Simulation summary

When VMo3N2 (space group C2/m, #12) is calculated with LDA, the unit cell volume is 270.5 Å³, the number of formula units Z is 4 and the volume per atom is 11.27 Å³.
We ran r²SCAN on Mg2NiGe (space group P63/mmc) and found that its cell volume V (Z = 2) is 130.0 Å³.
We ran AM05 on chalcopyrite AgFeSe2 (space group I-42d, #122) and found that its cell volume V (16 atoms) is 365.0 Å³.
When RuRh2Zn (space group I-4m2, #119) is calculated with SevenNet-0 (machine-learned potential), the volume of the unit cell (Z = 2) is 112.3 Å³.
When CoPdSb2 (space group P-3m1, #164) is calculated with HSE12, the volume of the conventional unit cell (4 atoms) is 72.00 Å³.
We ran GGA-PBEsol on Ti4C3 (space group R-3m, #166) and found that its cell volume V (hexagonal axes) is 259.5 Å³ and its number of formula units Z is 3.
When InB2Al3N6 (space group P1, #1) is calculated with PET-OMat-S (machine-learned potential), the volume of the conventional unit cell is 122.8 Å³, the number of formula units Z is 1 and the volume per atom is 10.23 Å³.
We ran r²SCAN on Cs3Tl2Pb4 (space group Immm) and found that its volume of the unit cell (36 atoms) is 1610 Å³.